(H₃O)CdI₂Cl (P-3m1) | r²SCAN+rVV10 | net moment per formula unit: 0.00 μB
Pr₃RhTe₄ (R3m) | r²SCAN+rVV10 (remark: 4f moments left out) | total spin moment: 0.00 μB per formula unit